Calculated properties

Formula	Space group	Case	Functional	Remark	Result
α-Ga2O3	R-3c	Cl on O's site, in the growth that favours it most	r2SCAN with HSE06 band edges	further charges may be stable	E_f(q = 0, E_F = E_VBM) 4.03 eV
Ba3Ca2Si2N6	C2/c	Cr on Ca's site, in the growth that favours it most	r2SCAN with HSE06 band edges	further charges may be stable	E_f(q = +3, E_F = E_VBM) -0.67 eV; E_f(q = +2, E_F = E_VBM) -0.31 eV; E_f(q = +1, E_F = E_VBM) 0.83 eV; E_f(q = 0, E_F = E_VBM) 2.34 eV; E_f(q = -1, E_F = E_VBM) 4.77 eV
La4Si2O7S3	#141	S_O, 8e position (0, 0.25, 0.14), grown under conditions most conducive to this defect	r2SCAN with HSE06 band edges	-	E_f(q = 0, E_F = E_VBM) 1.31 eV; E_f(q = -1, E_F = E_VBM) 5.38 eV; E_f(q = -2, E_F = E_VBM) 8.57 eV
Ba6SnNb4O18	#166	Al_Sn, at the chemical potential limit most favorable to the defect	r2SCAN with HSE06 band edges	further charges may be stable	E_f(q = +1, E_F = E_VBM) 0.73 eV
KAgO	#139	Sr_Ag, at the chemical potential limit most favorable to the defect	r2SCAN with HSE06 band edges	further charges may be stable	E_f(q = +1, E_F = E_VBM) 0.72 eV
cuspidine-type Pr4Ga2O9	-	V_Pr, 4e position (0.17, 0.62, 0.57), grown under conditions most conducive to this defect	r2SCAN with HSE06 band edges	further charges may be stable	E_f(q = -3, E_F = E_VBM) 10.62 eV
Rb2AgNbS4	#70	Fe_Nb, at the chemical potential limit most favorable to the defect	r2SCAN+rVV10 with HSE06 band edges	-	E_f(q = +1, E_F = E_VBM) 0.76 eV; E_f(q = 0, E_F = E_VBM) 1.18 eV; E_f(q = -1, E_F = E_VBM) 2.68 eV; E_f(q = -2, E_F = E_VBM) 5.11 eV
Cs2CdSn3Se8	#19	V_Cd, at the chemical potential limit most favorable to the defect	r2SCAN+rVV10 with HSE06 band edges	further charges may be stable	E_f(q = +2, E_F = E_VBM) 0.15 eV; E_f(q = +1, E_F = E_VBM) 0.56 eV; E_f(q = 0, E_F = E_VBM) 1.04 eV; E_f(q = -1, E_F = E_VBM) 2.69 eV; E_f(q = -2, E_F = E_VBM) 4.19 eV
LiNbO3-type lithium metatantalate	-	V_Li, at the chemical potential limit most favorable to the defect	r2SCAN with HSE06 band edges	further charges may be stable	E_f(q = 0, E_F = E_VBM) 2.11 eV; E_f(q = -1, E_F = E_VBM) 3.07 eV
Sr3AlSb3	#64	C_Sb, Wyckoff position 8f (0, 0.21, 0.39), at the chemical potential limit most favorable to the defect	r2SCAN+rVV10 with HSE06 band edges	-	E_f(q = +1, E_F = E_VBM) 2.93 eV; E_f(q = -1, E_F = E_VBM) 3.22 eV
HgRh2Se4	Fd-3m	Se on Hg's site, in the growth that favours it most	r2SCAN with HSE06 band edges	further charges may be stable	E_f(q = +2, E_F = E_VBM) 1.16 eV; E_f(q = 0, E_F = E_VBM) 1.38 eV
SbAs3Se6	#11	Se_i, at the chemical potential limit most favorable to the defect	r2SCAN+rVV10 with HSE06 band edges	-	E_f(q = +2, E_F = E_VBM) 0.51 eV; E_f(q = +1, E_F = E_VBM) 1.15 eV; E_f(q = 0, E_F = E_VBM) 1.55 eV; E_f(q = -1, E_F = E_VBM) 2.52 eV; E_f(q = -2, E_F = E_VBM) 3.00 eV
Sr2CrN3	P-1	S on N's site, site 2i at 0.13 0.35 0.74, in the growth that favours it most	r2SCAN with HSE06 band edges	-	E_f(q = +1, E_F = E_VBM) 1.27 eV; E_f(q = 0, E_F = E_VBM) 2.16 eV; E_f(q = -1, E_F = E_VBM) 4.67 eV
Na4HgP2	#166	H_i, at the chemical potential limit most favorable to the defect	r2SCAN+rVV10 with HSE06 band edges	-	E_f(q = +1, E_F = E_VBM) 0.34 eV; E_f(q = -1, E_F = E_VBM) 2.47 eV
δ-tungstia	-	S_O, most favourable growth environment for this defect, position 2i, (x, y, z) = (0.22, 0.03, 1.01)	r2SCAN with HSE06 band edges	further charges may be stable	E_f(q = +4, E_F = E_VBM) -7.38 eV; E_f(q = +3, E_F = E_VBM) -4.98 eV; E_f(q = +2, E_F = E_VBM) -2.99 eV; E_f(q = 0, E_F = E_VBM) 1.67 eV
MgO	Fm-3m	Cu on Mg's site, in the growth that favours it most	r2SCAN with HSE06 band edges	-	E_f(q = +3, E_F = E_VBM) -0.95 eV; E_f(q = +2, E_F = E_VBM) -1.31 eV; E_f(q = +1, E_F = E_VBM) -1.26 eV; E_f(q = 0, E_F = E_VBM) 0.66 eV; E_f(q = -1, E_F = E_VBM) 4.53 eV
ordered ZnTe0.125Se0.875	#216	V_Te, at the chemical potential limit most favorable to the defect	r2SCAN with HSE06 band edges	further charges may be stable	E_f(q = +2, E_F = E_VBM) -0.31 eV; E_f(q = 0, E_F = E_VBM) 1.96 eV
NiAs-type magnesium telluride	#194	Sb_Te, at the chemical potential limit most favorable to the defect	r2SCAN+rVV10 with HSE06 band edges	-	E_f(q = +3, E_F = E_VBM) 0.85 eV; E_f(q = +2, E_F = E_VBM) 0.77 eV; E_f(q = +1, E_F = E_VBM) 0.84 eV; E_f(q = 0, E_F = E_VBM) 0.95 eV; E_f(q = -1, E_F = E_VBM) 1.50 eV
BaSr2MgSi2O8	#164	P_Si, at the chemical potential limit most favorable to the defect	r2SCAN with HSE06 band edges	-	E_f(q = +1, E_F = E_VBM) -3.53 eV; E_f(q = -1, E_F = E_VBM) 7.34 eV
Y4Ga2O9	#14	Y_Ga, 4e position (0.09, 0.67, 0.39), grown under conditions most conducive to this defect	r2SCAN with HSE06 band edges	-	E_f(q = +3, E_F = E_VBM) -1.70 eV; E_f(q = +1, E_F = E_VBM) -0.29 eV; E_f(q = 0, E_F = E_VBM) 0.93 eV; E_f(q = -1, E_F = E_VBM) 5.83 eV; E_f(q = -2, E_F = E_VBM) 9.80 eV